With DFT-HSE06, we obtain for tetragonal SrCaCo4C4 (space group I422, No. 97) a mean density of states in a window of roughly ±0.2 eV centred on E_F of 0.305 states/eV per atom.
With OFR2, we obtain for tetragonal LaPt5As (space group P4/mmm, No. 123) a mean density of states in a window of roughly ±0.2 eV centred on E_F of 0.373 states/eV per atom.
Calculations on trigonal VMoSe3Te (space group P3m1, No. 156) (on the lattice of TaMoSe3Te) with rVV10 yield a mean density of states in a window of roughly ±0.2 eV centred on E_F of 0.336 states/eV per atom, a degree of spin polarisation around E_F of -55.69 % and a max. atomic spin moment m_s of 0.969 μB.
Calculations on PbSiC (space group Imm2) with DFT-PBEsol yield a mean density of states in a window of roughly ±0.2 eV centred on E_F of 0.335 states/eV per atom.
With DFT-HSE06, we obtain for Nb5MoRu4 (space group P4/mmm) a mean density of states in a window of roughly ±0.2 eV centred on E_F of 0.591 states/eV per atom.
Calculations on rhombohedral Zr2SiN (space group R-3m, No. 166) with DFT (LDA) yield a mean density of states in a window of roughly ±0.2 eV centred on E_F of 0.462 states/eV per atom, an average Fermi velocity of 5.572 10⁵ m/s, a Hill-averaged shear modulus G_H of 53.93 GPa, a Hill Young's modulus E_H of 146.7 GPa, a C11 of 242.3 GPa and a C12 of 120.3 GPa.
With DFT-r2SCAN, we obtain for tetragonal Sc5Ag4Cd (space group P4/mmm, No. 123) (on the lattice of Sc5Ag4In) a mean density of states in a window of roughly ±0.2 eV centred on E_F of 0.753 states/eV per atom.
Calculations on monoclinic InGaB3Sb5 (space group Cm, No. 8) with r2SCAN+SOC yield a mean density of states in a window of roughly ±0.2 eV centred on E_F of 0.037 states/eV per atom.
Calculations on tetragonal ErZrBi (space group P4/nmm, No. 129) (at 4.5 GPa) with DFT-r2SCAN (remark: doubtful) yield a mean density of states in a window of roughly ±0.2 eV centred on E_F of 2.127 states/eV per atom.
With rVV10, we obtain for rhombohedral Sn3Te4 (space group R-3m, No. 166) (-0.75% biaxial strain in the (0001) plane) a mean density of states in a window of roughly ±0.2 eV centred on E_F of 0.339 states/eV per atom, a strain energy of 0.742 meV/atom and a mean in-plane stress σ_∥ (positive = tensile) of -0.481 GPa.
Calculations on tetragonal WFe2Ni (space group P4/mmm, No. 123) (-1.6% biaxial strain in the (001) plane) with DFT-PBEsol yield a mean density of states in a window of roughly ±0.2 eV centred on E_F of 0.789 states/eV per atom, an average Fermi velocity of 2.738 10⁵ m/s, a degree of spin polarisation around E_F of -35.55 %, a max. atomic spin moment m_s of 1.015 μB, a magnetocrystalline anisotropy per atom (positive favours an easy axis over an easy plane) of 0.109 meV/atom and an E_MCA/V (easy axis positive) of 1.552 MJ/m³.
With DFT-PBEsol, we obtain for rhombohedral Hf2V3Co (space group R-3m, No. 166) (+1% uniaxial strain along [11-20]) a mean density of states in a window of roughly ±0.2 eV centred on E_F of 0.815 states/eV per atom, a strain energy of 0.699 meV/atom and a uniaxial stress (+ tensile, − compressive) of 1.547 GPa.
Calculations on Ni4Ag5Cu (space group P4/mmm) with DFT-r2SCAN yield a mean density of states in a window of roughly ±0.2 eV centred on E_F of 0.892 states/eV per atom, a degree of spin polarisation around E_F of -62.17 % and a max. atomic spin moment m_s of 0.469 μB.
With PBEsol+SOC, we obtain for rhombohedral VPbO2 (space group R-3m, No. 166) (-1% uniaxial strain along [11-20]) a mean density of states in a window of roughly ±0.2 eV centred on E_F of 0.877 states/eV per atom, a max. atomic spin moment m_s of 1.664 μB and a maximum absolute m_orb over all atomic sites of 0.051 μB.
Calculations on monoclinic TiSnSSe3 (space group Cm, No. 8) with MVS yield a mean density of states in a window of roughly ±0.2 eV centred on E_F of 0.158 states/eV per atom.
Calculations on MgY3C (space group Pm-3m) (+3% uniaxial strain along [110]) with DFT (LDA) yield a mean density of states in a window of roughly ±0.2 eV centred on E_F of 1.358 states/eV per atom.